We ran DFT-PBE on GdPd in Cmcm and found that its site-resolved spin magnetic moment of Gd is 6.97 Bohr magnetons.